Simulation summary

| crystal | symmetry | system | functional | remark | result | lab value |
|---|---|---|---|---|---|---|
| Y2Pt2Zn | Immm, No. 71 | - | GGA-PBEsol | without LO-TO splitting | top zone-centre optical mode 216 cm⁻¹ | - |
| Ca3Gd4O9 | R3, No. 146 | - | HSE | - | calculated energy band gap 5.21 eV | - |
| 2H-WTe2 | P63/mmc | at 4 GPa | HSE | - | median ħω of optical transitions 4.175 eV | - |
| Li2MnUSe4 | P2/m, No. 10 | - | r²SCAN | - | electron density-of-states effective mass 4.2 m_e; effective density of states for electrons at room temperature 2.1e+20 cm⁻³; energy separation to the next conduction band of the same spin 0.17 eV; energy distance to the bottom of the conduction band of opposite spin 0.61 eV; hole effective mass 1.8 m_e; m*_DOS,h 3.7 m_e | - |
| wurtzite SiC | - | - | r²SCAN | - | average linear coefficient of thermal expansion (CTE) at 100 K 0.2 ppm/K; average linear coefficient of thermal expansion (CTE) at 200 K 1.2 ppm/K; average linear coefficient of thermal expansion (CTE) at room temperature 2.4 ppm/K; average linear coefficient of thermal expansion (CTE) at 400 K 3.3 ppm/K; average linear coefficient of thermal expansion (CTE) at 500 K 3.9 ppm/K; average linear coefficient of thermal expansion (CTE) at 700 K 4.5 ppm/K | SiC (phase not stated): linear thermal expansion coefficient 4.3 10⁻⁶/K (fibre) |
| ScFe3Ge2 | P63/mmc, No. 194 | - | r²SCAN | - | V_zz at the Sc nucleus -1.45 ×10²¹ V/m²; asymmetry parameter η of the Sc EFG tensor 0.00; abs(C_Q) for Sc 7.69 MHz; highest Sc NQR frequency 1.65 MHz; V_zz at the Ge nucleus 3.90 ×10²¹ V/m²; asymmetry parameter η of the Ge EFG tensor 0.00 | - |
| Hf11Zr4C8 | P3m1, No. 156 | - | r²SCAN | - | average volume per atom 16.2 A^3/atom | - |
| BiCr2O5 | P21/c, No. 14 | - | r²SCAN | - | ΔE_f -1.99 eV atom⁻¹ | - |